Crystal  Space group  Functional  Total magnetic moment [μB/formula unit]
PuScNa2O6  R-3, rhombohedral  DFT-r2SCAN  0.00
TiSnF6  Cc  DFT-r2SCAN  0.00